r2SCAN with spin–orbit coupling predicts that Sr$_2$MgBi$_2$ (Cmc2$_1$) (remark: The undoped crystal's own electrons and holes change the coefficient by 10 μV/K or more up to 10¹⁸ per cm³ at 600 K and up to 10¹⁹ at 900 K, and the second set's often at heavier doping and lower temperature too. Those values hang on the gap, and on giving electrons and holes the same relaxation time. r2SCAN usually makes a gap too narrow. HSE06 gives these bands a gap of 0.47 eV) has a c-axis electrical conductivity per relaxation time σ/τ of the undoped material at 300 K of 3e-05 ×10¹⁸ per Ω m s, a c-axis electrical conductivity per relaxation time σ/τ of the undoped material at 600 K of 0.016 ×10¹⁸ per Ω m s and a c-axis electrical conductivity per relaxation time σ/τ of the undoped material at 900 K of 0.16 ×10¹⁸ per Ω m s. r2SCAN meta-GGA predicts that Ba$_7$Bi$_3$O$_2$ (I4/mmm) has a cell volume per atom of 35.5 A^3/atom.